DFT results

C4H12Br4FeAs (No. 216), at 1 GPa; rVV10; magnetic moment 0.23 μ_B/atom
BiMn2O2(AsO4) (No. 62); r2SCAN+U; magnetic moment 0.00 μ_B/atom
CsUAuTe3 (No. 63), under biaxial strain of +1.2% in the (010) plane; PBEsol; magnetic moment 0.33 μ_B/atom
V5Zn (No. 65); r²SCAN; magnetic moment 0.00 μ_B/atom
Y2Ni17 (No. 166); r²SCAN; magnetic moment 0.47 μ_B/atom [measured: Y2Ni17 (P63/mmc): saturation moment per atom 0.26 μB]
ScHfZrIn (No. 129); r²SCAN; magnetic moment 0.00 μ_B/atom
Mn2CrGeS6 (No. 146); r²SCAN; magnetic moment 1.00 μ_B/atom
Li8Ti12B32F (No. 166); r²SCAN; magnetic moment 0.00 μ_B/atom
Ti3Ni (No. 133); r²SCAN; magnetic moment 0.00 μ_B/atom
spinel copper thiochromite; r²SCAN; magnetic moment 0.73 μ_B/atom [measured: saturation moment per atom 0.71 μB (spinel, approximate value)]
ZrCo4Zn (No. 216); r²SCAN; magnetic moment 0.94 μ_B/atom
Fe2CoNiGe8 (No. 71), under biaxial strain of +1.6% in the (010) plane; r²SCAN; magnetic moment 0.13 μ_B/atom
2H-LiTaSe2; r2SCAN+rVV10; magnetic moment 0.00 μ_B/atom
Lu6Ge4O17 (P2/c); HSE06; magnetic moment 0.00 μ_B/atom
delafossite AgRhO2; r²SCAN; magnetic moment 0.00 μ_B/atom
Fe8Al (No. 139); r²SCAN; magnetic moment 2.29 μ_B/atom